First-principles data

Task: estimate the PBEsol result for CdZn3Hg2S5Se in Cm.
Answer: compression modulus 66 GPa

Task: estimate the PET-MAD-S 1.6 (machine-learned potential) result for WRh3 in I4/mmm.
Answer: compression modulus 251 GPa

Task: estimate the r2SCAN result for MgCoRhGa in F-43m.
Answer: compression modulus 137 GPa

Q: What does r2SCAN give for K2CdPb in Cmcm?
A: The compression modulus is 14 GPa.

Q: What does r2SCAN give for Sc2NbCo2 in Immm?
A: The compression modulus is 114 GPa.

Task: estimate the r2SCAN result for La7Rh4Ir in Cm.
Answer: compression modulus 59 GPa

Q: What does r2SCAN give for Co4IrGa5 in P4/mmm?
A: The compression modulus is 197 GPa.

Q: What does MACE-MPA-0 (machine-learned potential) give for LaGd2Al3Te6 in P1?
A: The compression modulus is 46 GPa.

Task: estimate the EAM (force field) result for Pd3PtAg4 in C222.
Answer: compression modulus 157 GPa

Task: estimate the r2SCAN result for MgNi3Al9 in C2/m.
Answer: compression modulus 117 GPa

Q: What does PBEsol give for Ta5Mo in C2/m?
A: The compression modulus is 217 GPa.

Task: estimate the r2SCAN result for YMgInGe2 in P3m1.
Answer: compression modulus 66 GPa